{"compound": "orthorhombic B4 O7 Sr1", "space_group": "Pmn2_1", "method": "DFT (PBEsol)", "unit cell volume [Å³]": 200.4, "number of atoms in the cell": 24}
{"compound": "cubic Ca1 F8 Zn3", "space_group": "Pm-3m", "method": "DFT (PBEsol)", "unit cell volume (12 atoms) [Å³]": 132.7}
{"compound": "hexagonal Au2 Cu3 In1", "space_group": "P-6m2", "method": "r2SCAN meta-GGA", "unit cell volume (Z = 1) [Å³]": 94.88}
{"compound": "MgScS2", "space_group": "R-3m", "method": "DFT (PBEsol)", "unit cell volume (hexagonal axes) [Å³]": 206.8, "number of formula units Z": 3}
{"compound": "La3V4O12", "space_group": "Pmmm", "method": "DFT (PBE)", "unit cell volume (Z = 1) [Å³]": 228.8}
{"compound": "AlB2", "space_group": "P6/mmm", "method": "optB86b-vdW", "unit cell volume [Å³]": 25.68, "number of atoms in the cell": 3}
{"compound": "BaCuBSe3", "space_group": "C2/m", "method": "DFT (PBEsol)", "unit cell volume [Å³]": 561.9, "number of formula units Z": 4}
{"compound": "InGaZnO4", "space_group": "R3m", "method": "MACE-MPA-0+D3(BJ) (machine-learned potential)", "unit cell volume (hexagonal axes) [Å³]": 251.7, "number of atoms in the cell": 21, "volume per atom [Å³]": 11.98}
{"compound": "monoclinic Pt1 Se4 V1", "space_group": "P2/m", "method": "vdW-DF-cx", "unit cell volume [Å³]": 125.7, "number of formula units Z": 1}
{"compound": "tetragonal Ni1 Sc2 Zn1", "space_group": "P4/mmm", "method": "r2SCAN meta-GGA", "unit cell volume [Å³]": 67.84, "number of atoms in the cell": 4}
{"compound": "monoclinic Ac1 Fe1 O6 Pa1 Sr1", "space_group": "Pc", "method": "r²SCAN+U", "unit cell volume [Å³]": 297.8, "number of formula units Z": 2}
{"compound": "trigonal Mg3 Se1 Te2", "space_group": "P3m1", "method": "r2SCAN meta-GGA", "unit cell volume (6 atoms) [Å³]": 187.0}
{"compound": "antiperovskite Cr3AsN", "method": "r2SCAN meta-GGA", "unit cell volume (Z = 4) [Å³]": 238.0, "volume per atom [Å³]": 11.90}
{"compound": "cubic N1 Ti4", "space_group": "Pm-3m", "method": "PET-OMAD-S (machine-learned potential)", "unit cell volume (Z = 1) [Å³]": 70.03}
{"compound": "tetragonal Ge1 O4 Zr1", "space_group": "I4_1/a", "method": "DFT-LDA", "unit cell volume [Å³]": 242.9, "number of formula units Z": 4, "volume per atom [Å³]": 10.12}
{"compound": "tetragonal Cl6 Ni1 Rb2", "space_group": "I4/mmm", "method": "r²SCAN+rVV10", "unit cell volume [Å³]": 450.0, "number of formula units Z": 2, "volume per atom [Å³]": 25.00}
{"compound": "CaLaAg4Si4", "space_group": "P4/mmm", "method": "r2SCAN meta-GGA", "unit cell volume (10 atoms) [Å³]": 194.1}
{"compound": "tetragonal Cu1 Na1 P1 S4", "space_group": "I-4", "method": "PET-OMat-S (machine-learned potential)", "unit cell volume (Z = 2) [Å³]": 327.5}
{"compound": "hexagonal Ba1 O11 V6", "space_group": "P6_3/mmc", "method": "BEEF-vdW", "unit cell volume (36 atoms) [Å³]": 398.2}
{"compound": "tetragonal Fe1 Mn1 N2", "space_group": "P-4m2", "method": "r2SCAN meta-GGA", "unit cell volume (Z = 1) [Å³]": 43.16}
{"compound": "tetragonal As1 Na1 Ru1", "space_group": "P4/nmm", "method": "DFT (PBE)", "unit cell volume (Z = 2) [Å³]": 116.9}
{"compound": "monoclinic Cu2 Ge1 Hg1 S1 Se1 Te2", "space_group": "Cm", "method": "HSE06 hybrid DFT", "unit cell volume (Z = 2) [Å³]": 404.3}
{"compound": "tetragonal Mg2 Se4 Si1", "space_group": "I-42m", "method": "HSEsol", "unit cell volume (14 atoms) [Å³]": 369.7, "volume per atom [Å³]": 26.41}
{"compound": "tetragonal C1 N1 Nb1 Ti1", "space_group": "P4/mmm", "method": "DFT (PBEsol)", "unit cell volume (4 atoms) [Å³]": 40.79}
{"compound": "tetragonal Cu3 Zn4", "space_group": "I4/mmm", "method": "HSE12s", "remark": "doubtful: it relaxed to a cell whose proportions differ from the given one's by over 8%", "unit cell volume (Z = 2) [Å³]": 189.4}
{"compound": "monoclinic Fe1 Ni4 Pd4", "space_group": "C2/m", "method": "r2SCAN meta-GGA", "unit cell volume [Å³]": 231.0, "number of atoms in the cell": 18}
{"compound": "trigonal In2 N2 Ta1 Ti3", "space_group": "P3m1", "method": "r2SCAN meta-GGA", "unit cell volume (Z = 1) [Å³]": 115.8, "volume per atom [Å³]": 14.47}
{"compound": "HfZrGeSiO8", "space_group": "I-4", "method": "DFT (PBEsol)", "unit cell volume [Å³]": 240.9, "number of formula units Z": 2}
{"compound": "tetragonal Ni3 Sb1", "space_group": "I4/mmm", "method": "r2SCAN meta-GGA", "unit cell volume (16 atoms) [Å³]": 201.6}
{"compound": "NbW3", "space_group": "R-3m", "method": "DFT-LDA", "unit cell volume (hexagonal axes, 12 atoms) [Å³]": 189.3, "volume per atom [Å³]": 15.78}
{"compound": "MgAgAs-type PrNiBi", "method": "HSE06 hybrid DFT", "unit cell volume (12 atoms) [Å³]": 290.4}
{"compound": "monoclinic Pb3 S5 Se1 Sn3", "space_group": "Cm", "method": "DFT-LDA", "unit cell volume [Å³]": 583.3, "number of atoms in the cell": 24, "volume per atom [Å³]": 24.30}